Calculated properties

Within r2SCAN meta-GGA, Nb3Te4 (P63/m) is found to have a cell volume of 369.9 Å³ and a number of atoms in the cell of 14.
Within GGA-PBEsol, Al3PtIrMo3 (R3) is found to have a unit cell volume (hexagonal axes, 24 atoms) of 355.6 Å³.
Within r2SCAN meta-GGA, YPt5Al2 (I4/mmm) is found to have a unit cell volume (16 atoms) of 252.6 Å³ and a volume per atom of 15.79 Å³.
Within SevenNet-l3i5 (machine-learned potential), NbScMg2O6 (Fm-3m) is found to have a cell volume of 517.1 Å³, a number of atoms in the cell of 40 and a volume per atom of 12.93 Å³.
AgNi2Y3 (P4/mmm) was studied in r2SCAN meta-GGA, where its conventional cell volume (Z = 1) equals 124.0 Å³.
Within SOGGA11, Sn2HgNiU2 (P-6m2) (remark: doubtful) is found to have a conventional cell volume (6 atoms) of 128.1 Å³.
Ta12LiO12 (P4/mmm) was studied in r2SCAN meta-GGA, where its unit cell volume (25 atoms) equals 302.0 Å³.
Pt2Re2Se5Te3 (P3m1) was studied in rVV10, where its cell volume V (12 atoms) equals 284.6 Å³ and its volume per atom equals 23.71 Å³.
FePtNi2N (P4/mmm) was studied in HSE06 hybrid DFT (remark: not the ground state; doubtful), where its cell volume equals 57.26 Å³ and its number of atoms in the cell equals 5.
Within r2SCAN meta-GGA, FeVSi4 (P6_222) is found to have a unit-cell volume (Z = 3) of 215.3 Å³.
SnNaP (P6_3mc) was studied in HSEsol, where its cell volume equals 149.8 Å³ and its number of formula units Z equals 2.
Ga2InP3 (P3m1) was studied in r2SCAN meta-GGA, where its unit cell volume equals 132.1 Å³ and its number of atoms in the cell equals 6.
Within GGA-PBE, HfSrSb2Se2 (P4mm) is found to have a cell volume of 158.6 Å³ and a number of formula units Z of 1.
GePbC2 (P3m1) was studied in rev-vdW-DF2, where its cell volume equals 60.11 Å³ and its number of formula units Z equals 1.
GeSi2 (C2/c) was studied in PET-OMat-S (machine-learned potential), where its unit cell volume equals 513.9 Å³ and its number of formula units Z equals 8.
CoMg6O7 (R-3) was studied in HSE06 hybrid DFT, where its cell volume (hexagonal axes) equals 391.4 Å³, its number of formula units Z equals 3 and its volume per atom equals 9.320 Å³.